Simulation summary

Within r2SCAN, BiAlO₃ (Pcca, No. 54) (at 600 K) is found to have a frequency at 50% cumulative lattice thermal conductivity of 57 cm⁻¹ and a frequency at 90% cumulative lattice thermal conductivity of 380 cm⁻¹.
Within HSE06 + SOC, conduction electrons in rhombohedral scandium(III) fluoride (R3̄c, No. 167) is found to have a S (900 K, doping 1e+18 cm⁻³) of -851 μV K⁻¹, a S (900 K, doping 1e+19 cm⁻³) of -653 μV K⁻¹, a S (900 K, doping 1e+20 cm⁻³) of -454 μV K⁻¹ and a S (900 K, doping 1e+21 cm⁻³) of -256 μV K⁻¹.
Within PET-MAD-S 1.6+D3(BJ) (machine-learned potential), Mg2PbSiSb4 (I-4) (+1.6% biaxial strain in the (001) plane) (remark: without LO-TO splitting) is found to have an ω_max(Γ) of 329 cm⁻¹.
MnTa₂S₆ (C2/m, No. 12) was studied in HSE06, where its computed smallest direct band-gap energy Eg,dir equals 0.62 eV and its computed band gap with SOC equals 0.51 eV.